Calculated properties

| Crystal | Space group | Functional | Result |
|---|---|---|---|
| Na2GeTeO6 | P-31c | r2SCAN shifted to the HSE06 gap | refractive index at 589 nm (across c) 1.80; refractive index at 589 nm (along c) 1.73 |
| Ni24Pt5 | I-43m | r2SCAN | calculated band gap 0.00 eV |